Calculated properties

| Crystal | Space group | Case | Method | Remark | Result |
|---|---|---|---|---|---|
| Cs3WF8 | I-42m, tetragonal | - | r2SCAN+U | - | μ_W 0.51 μ_B |
| TaVNi | Amm2, orthorhombic | (113) surface, without spin polarization | r²SCAN | - | specific surface energy 2.9 J m-2 |
| HgZn3S2Se2 | P3m1, trigonal | - | PET-OMAD-S (machine-learned potential) | - | lowest zone-center optical phonon frequency (negative if imaginary) 27.36 cm^-1; κ_l,avg (300 K) 2.410 W/(m·K); in-plane (⊥ c) lattice thermal conductivity at 300 K 2.976 W/(m·K); lattice thermal conductivity κ_L along c at 300 K 1.277 W/(m·K); average κ_L at 300 K (isotopically pure) 2.469 W/(m·K) |
| CaCuScTe2Se | Cmcm, orthorhombic | - | r²SCAN | - | Cu quadrupolar coupling constant C_Q (absolute value) 2.26 MHz; highest Cu NQR frequency 1.14 MHz; main component V_zz of the EFG tensor at Sc -0.66 ×10²¹ V/m²; (V_xx − V_yy)/V_zz at the Sc site 0.80; Sc quadrupolar coupling constant C_Q (absolute value) 3.51 MHz; highest Sc NQR frequency 0.700 MHz |
| NbVIr2Ge2 | Pm, monoclinic | - | r2SCAN shifted to the HSE06 gap | - | static refractive index n(0) 4.31; optical permittivity ε_opt 18.6; refractive index at a wavelength of 589 nm 6.37; long-wavelength birefringence 0.020; birefringence Δn at 589 nm 0.222; photon energy hν at the 1 per micron onset of direct absorption 1.86 eV |
| InGa2Sb3 | Cc, monoclinic | In vacancy defect (VIn), in the growth environment that most promotes this defect | r2SCAN+rVV10 with HSE06 band edges | - | E_f(q = 0, E_F = E_VBM) 2.22 eV; E_f(q = -1, E_F = E_VBM) 2.41 eV; E_f(q = -3, E_F = E_VBM) 3.02 eV |
| RbNdCr2O8 | P-3m1, trigonal | - | r²SCAN | 4f levels left out | energy above hull (E_hull) 8 meV per atom; ρ_calc 3.30 g cm⁻³ |
| Nb2C | P-3m1, trigonal | - | r²SCAN | - | ε_2^inter(3 eV) 17; ε_2^inter(5 eV) 12 |